We ran r2SCAN+rVV10 on LiInTe (space group P4/nmm) and found that its unit-cell volume (6 atoms) is 162.4 Å³ and its volume per atom is 27.07 Å³.
When hcp Fe (space group P63/mmc, #194) is calculated with PET-OMat-S (machine-learned potential), the unit-cell volume (2 atoms) is 20.41 Å³.
We ran GGA-PBE on monoclinic In2Al3P3Sb2 (space group Cm, #8) and found that its unit-cell volume is 537.5 Å³, its number of atoms in the cell is 20 and its volume per atom is 26.87 Å³.
When tetragonal Sn2ZnCa (space group P4/mmm, #123) is calculated with PET-OMat-S (machine-learned potential), the unit-cell volume is 98.73 Å³, the number of atoms in the cell is 4 and the volume per atom is 24.68 Å³.